| formula | symmetry | system | theory | remark | result |
|---|---|---|---|---|---|
| BaLa2TiO5 | Immm | - | r²SCAN+U | - | bulk modulus 128 GPa |
| MgCoAl₅ intermetallic | P4/mmm | - | DFT (r2SCAN) | - | magnitude of C_Q(Co) 18.1 MHz; position of the highest-frequency peak in the cobalt NQR spectrum 3.87 MHz |
| sodium chromium nitride Na₂CrN₂ | Ibam | double counting: following, bands: r2scan, kelvin: 600 | r²SCAN+DMFT at 600 K, paramagnetic | - | DMFT gap in the paramagnetic phase 0.0 eV; m*/m_band (DMFT) 1.42; DMFT Sommerfeld coefficient per mole of formula units 16.6 mJ/(mol K²); largest long-lived local moment along one axis in paramagnetic DMFT 0.44 Bohr magnetons; maximum instantaneous local moment along a single axis (DMFT) 1.74 Bohr magnetons |
| Au₇InAl₂ intermetallic | I4/mmm | - | DFT (r2SCAN) | - | single-crystal elastic constant C11 159 GPa; single-crystal elastic constant C12 92.4 GPa; single-crystal elastic constant C13 105 GPa; single-crystal elastic constant C33 181 GPa; single-crystal elastic constant C44 35.1 GPa; single-crystal elastic constant C66 6.5 GPa |
| 4H-silicon carbide | P6₃mc | (N(C)–Fᵢ) defect complex | hybrid DFT (HSE06) | - | μ_spin(q = +2) 0 Bohr magnetons; μ_spin(q = 0) 0 Bohr magnetons |
| nickel hafnium fluoride NiHfF₆ | Fm3̄m | - | r²SCAN+U | - | Néel temperature T_N 5.3 K; mean-field transition temperature T_MF 7.3 K; paramagnetic Curie–Weiss temperature -7.4 K; magnon bandwidth 1.9 meV; spin-wave velocity along the fastest direction 1.3 km s⁻¹ |
| palladium(II) disulfate | P2₁/c | (121̄) surface, terminated by half a layer of O, with 2 O, half a layer of O and SO₂ beneath, from the bulk band edges | hybrid DFT (HSE06) | - | CBM depth below vacuum 5.4 eV |
| rubidium indium molybdate | P3̄m1 | - | DFT (r2SCAN) | - | wavenumber of the most intense infrared band 845 1/cm; maximum IR mode intensity 5293 km/mol; total integrated IR intensity 8013 km/mol; wavenumber of the highest-lying longitudinal polar phonon 976 1/cm |
| C₉H₄FeN₂O₄ | P2₁/c | - | r²SCAN+rVV10 | - | number of 3d electrons per iron atom in filled states 6.2; mean energy of the filled iron 3d states measured from the valence band edge -3.05 eV; number of 2p electrons per carbon atom in filled states 2.2; mean energy of the filled carbon 2p states measured from the valence band edge -6.85 eV; number of 2p electrons per oxygen atom in filled states 4.7; mean energy of the filled oxygen 2p states measured from the valence band edge -5.77 eV |
| potassium thallium fluoride KTlF₂ | P2₁/m | - | r²SCAN shifted to the HSE06 gap | - | lowest photon energy with direct absorption coefficient α_dir ≥ 1 μm⁻¹ 4.17 eV; calculated blueshift of the absorption onset from the bandgap 0.17 eV; lowest photon energy with direct absorption coefficient α_dir ≥ 10 μm⁻¹ 4.53 eV; coefficient of direct absorption for 589 nm light 0.00 per μm; ideal solar conversion efficiency of a 0.5 micron thick PV cell without phonon-assisted absorption 0.0 % |
| Sr₅Zn₂Sn intermetallic | I4/mcm | - | DFT (r2SCAN) | - | single-crystal elastic constant C11 39.8 GPa; single-crystal elastic constant C12 16.5 GPa; single-crystal elastic constant C13 21.3 GPa; single-crystal elastic constant C33 31.5 GPa; single-crystal elastic constant C44 19.9 GPa; single-crystal elastic constant C66 12.2 GPa |
| TiCrRu5Ir | Amm2 | at 8 GPa | r²SCAN+SOC | - | cell volume per atom 13 Å^3/atom |
| GaTeI | P1̄ | - | optPBE-vdW | - | calculated band-gap energy 0.8 eV |
| PdNi₅ intermetallic | P3̄m1 | - | DFT (r2SCAN) | doubtful: it includes the strain energy of another functional's geometry | enthalpy of formation 0.1 eV atom⁻¹ |
| platinum germanide Pt₃Ge | C2/m | - | DFT (r2SCAN) | - | NN Pt–Ge separation 2.43 angstrom |
| BNGS | P321 | - | DFT (r2SCAN) | - | electronic dielectric constant 3.38; ionic dielectric constant 9.23; refractive index (RI) 1.84; birefringence 0.057; normal-incidence reflectivity from ε_∞ 0.087; electronic polarizability 34.7 Å³ per formula unit |
| Sc₅As₂Te₄ | P2/m | (113̄) surface | DFT (r2SCAN) | - | γ_surf 0.6 J/m^2 |
| calcium iron aluminum boride CaFe₂Al₂B | P4/mmm | - | DFT (r2SCAN) | - | ω_p 2.83 eV; rms band velocity at the Fermi level 3.23 ×10⁵ m/s; electrical resistivity times electron MFP 20.9 ×10⁻¹⁶ Ω m²; minimum unscreened plasma frequency 2.19 eV; maximum plasma energy ħω_p 3.10 eV; product of resistivity and electron mean free path along the most favourable axis 18.3 ×10⁻¹⁶ Ω m² |
| Li2TeS3 | P21/c | - | DFT (r2SCAN) | - | single-crystal elastic constant C11 56.4 GPa; single-crystal elastic constant C12 13.1 GPa; single-crystal elastic constant C13 12.9 GPa; single-crystal elastic constant C22 51.5 GPa; single-crystal elastic constant C23 12.8 GPa; single-crystal elastic constant C33 49.3 GPa |
| Na3Sc3MoO8 | C2/m | - | hybrid DFT (HSE06) | - | calculated band-gap energy 1.8 eV |
| V3Mo2Ru | Cmmm | - | DFT (r2SCAN) | - | single-crystal elastic constant C11 382 GPa; single-crystal elastic constant C12 220 GPa; single-crystal elastic constant C13 149 GPa; single-crystal elastic constant C22 388 GPa; single-crystal elastic constant C23 146 GPa; single-crystal elastic constant C33 458 GPa |
| cesium potassium zinc hydride CsKZnH₄ | Cmcm | - | DFT (r2SCAN) | - | magnitude of C_Q(K) 4.68 MHz; position of the highest-frequency peak in the potassium NQR spectrum 2.35 MHz; zinc electric field gradient (V_zz) -0.95 ×10²¹ V/m²; EFG asymmetry (Zn) 0.59; magnitude of C_Q(Zn) 2.80 MHz; position of the highest-frequency peak in the zinc NQR spectrum 0.793 MHz |
| C18H12Lu2O14 | P-1 | S on O's site, site 2i at 0.25 0.99 0.61, in equilibrium with the phases into which the crystal would decompose | r²SCAN+rVV10 with HSE06 band edges | - | formation energy (charge +1, Fermi level at VBM) 0.18 eV; formation energy (charge 0, Fermi level at VBM) 0.99 eV |
| Ca2Au7Zn | P-4m2 | - | DFT (r2SCAN) | - | real dielectric function ε_1(633 nm) -8.1; ε_2 at 633 nm 11 |